First-principles data

Zn3Al2Se6 in R3; DFT (r2SCAN) (remark: signs depend on the cell's orientation); EO coefficient r33 -1.87 pm/V; EO coefficient r51 1.13 pm/V; EO coefficient r13 0.98 pm/V; EO coefficient r11 0.60 pm/V; EO coefficient r41 0.14 pm/V; EO coefficient r22 -0.05 pm/V
Lu7YO12 in I212121; DFT (r2SCAN) (remark: signs depend on the cell's orientation); EO coefficient r52 -0.13 pm/V; EO coefficient r41 -0.07 pm/V; EO coefficient r63 -0.06 pm/V
La6MgSn2S14 in P3; DFT (r2SCAN) (remark: signs depend on the cell's orientation); EO coefficient r33 1.15 pm/V; EO coefficient r13 -0.93 pm/V; EO coefficient r51 0.27 pm/V; EO coefficient r41 0.12 pm/V; EO coefficient r22 -0.06 pm/V; EO coefficient r11 0.03 pm/V
half-Heusler TaCoSn in F-43m, No. 216; DFT (r2SCAN) (remark: signs depend on the cell's orientation); EO coefficient r41 -1.62 pm/V